crystal & space group & functional & result \\
\hline
Ag$_3$Ni$_3$Sn$_2$ & P$\bar{6}$m2 & MACE-MPA-0 (machine-learned potential) & conventional cell volume (Z = 1) 129.0 Å³ \\
Ag$_3$LaGa$_2$O$_6$ & C2/m & PET-OMat-S (machine-learned potential) & volume of the conventional unit cell (24 atoms) 348.1 Å³ \\
CuAuAgIn & I-4m2 & r2SCAN-L & cell volume V (8 atoms) 138.7 Å³ \\
LiBa$_2$Fe$_2$N$_3$ & C2/c & r2SCAN & volume of the unit cell 549.8 Å³; number of formula units Z 4; volume per atom 17.18 Å³ \\
ordered Ga$_{0.5}$Al$_{0.5}$As & P3m1 & PBE & unit cell volume (16 atoms) 378.5 Å³ \\
Hf3ZrCl8 & Cm & r2SCAN+D3(BJ) & unit cell volume 506.5 Å³; number of formula units Z 2 \\
Ge$_3$NbO$_8$ & Cmmm & r2SCAN & volume of the conventional unit cell (24 atoms) 229.5 Å³ \\
ThMn & Pm$\bar{3}$m & r2SCAN & unit cell volume 49.72 Å³; number of formula units Z 1; volume per atom 24.86 Å³ \\
Cu$_3$Cr$_3$S$_4$I$_4$ & R3m & r2SCAN & unit cell volume (hexagonal axes) 939.5 Å³; number of atoms in the cell 42 \\
Cu$_2$WCl$_6$ & R3 & rev-vdW-DF2 & volume of the conventional unit cell (hexagonal axes) 586.9 Å³; number of atoms in the cell 27; volume per atom 21.74 Å³ \\
Cs6OCl4 & R-3c & PET-OMat-S+D3(BJ) (machine-learned potential) & unit cell volume (hexagonal axes) 2559 Å³; number of formula units Z 6 \\
SrPb$_2$(PF$_6$)F$_5$ & P1 & r2SCAN & cell volume V (Z = 1) 233.1 Å³; volume per atom 15.54 Å³ \\